First-principles data

r2SCAN meta-GGA run on Rb₂PaMoO₆ (space group I4/mmm) finished: magnitude of the Mo spin magnetic moment with spin-orbit coupling = 0.45 μB
r²SCAN+U run on CuTa₂O₆ (space group Imm2) finished: magnitude of the Cu spin magnetic moment with spin-orbit coupling = 0.70 μB